According to r2SCAN, HfPt5Ge (space group P4/mmm, no. 123) has an energy above hull (E_hull) of 0.0 meV per atom, an atomization energy per atom of 6.42 eV/atom, a density of states at the Fermi energy of 0.12 per eV per atom, a bare Sommerfeld coefficient of 1.96 mJ/(mol K²), a ρ of 17.88 g/cm³ and an E_form (SOC) of -0.859 eV/atom. At the r2SCAN level, Mn3Ir (space group P63/mmc, no. 194) shows an energy above hull (E_hull) of 28 meV per atom, an atomization energy per atom of 4.54 eV/atom, a density of states at the Fermi energy of 0.51 per eV per atom, a bare Sommerfeld coefficient of 4.84 mJ/(mol K²), a ρ of 10.49 g/cm³ and an E_form (SOC) of -0.332 eV/atom. Measurements on Mn3Ir (L12 (AuCu3 type), Pm-3m) find a density of 11.07 g/cm³. According to r2SCAN+rVV10, Au2P2Se6 (space group C2/m) has an energy above hull (E_hull) of 25 meV per atom, an atomization energy per atom of 3.15 eV/atom, a density of states at the Fermi energy of 0.24 per eV per atom, a bare Sommerfeld coefficient of 5.7 mJ/(mol K²), a ρ of 6.25 g/cm³ and an E_form (SOC) of -0.048 eV/atom. At the r2SCAN+rVV10 level, amorphous B80Si11N9 at 1.850 g/cm³ (remark: a learned potential made the glass) shows a vibrational entropy at 300 K of 1.189 k_B per atom and a zero-point energy of 112 meV per atom. According to r2SCAN+rVV10, CsTlSb (space group P-1, no. 2) has an energy above hull (E_hull) of 34 meV per atom, an atomization energy per atom of 2.36 eV/atom, a density of states at the Fermi energy of 0.02 per eV per atom, a bare Sommerfeld coefficient of 0.18 mJ/(mol K²), a ρ of 6.18 g/cm³ and an E_form (SOC) of -0.386 eV/atom. According to r2SCAN+rVV10, harmonic, at constant volume, Sr2Bi2O2S3 (space group C2/m, no. 12) has an isochoric heat capacity at 298 K from r2SCAN harmonic lattice dynamics of 203.4 J/(mol K). According to r2SCAN, RaRu2As2 (space group I4/mmm, no. 139) has an energy above hull (E_hull) of 0.0 meV per atom, an atomization energy per atom of 4.71 eV/atom, a density of states at the Fermi energy of 0.34 per eV per atom, a bare Sommerfeld coefficient of 4.05 mJ/(mol K²), a ρ of 8.60 g/cm³ and an E_form (SOC) of -0.750 eV/atom. At the PBEsol+DMFT level, Nb3Co4Al (space group P4/mmm, no. 123) shows an electronic specific heat coefficient Cel/T of 16.448 mJ/(mol K²). At the r2SCAN level, Sr2Ni2In3 (space group C2/m, no. 12) shows an energy above hull (E_hull) of 96 meV per atom, an atomization energy per atom of 3.20 eV/atom, a density of states at the Fermi energy of 0.47 per eV per atom, a bare Sommerfeld coefficient of 7.70 mJ/(mol K²) and a ρ of 6.39 g/cm³. According to PBEsol+DMFT, PdNiTe (space group Pnma, no. 62) has an electronic specific heat coefficient Cel/T of 4.152 mJ/(mol K²). According to PBEsol+DMFT, ZrNbAl (space group I4/mmm, no. 139) has an electronic specific heat coefficient Cel/T of 7.122 mJ/(mol K²). According to r2SCAN, TiTa2Fe8Al (space group P3m1, no. 156) has an energy above hull (E_hull) of 38 meV per atom, an atomization energy per atom of 5.26 eV/atom, a density of states at the Fermi energy of 0.64 per eV per atom, a bare Sommerfeld coefficient of 18.1 mJ/(mol K²), a ρ of 9.32 g/cm³ and an E_form (SOC) of -0.138 eV/atom.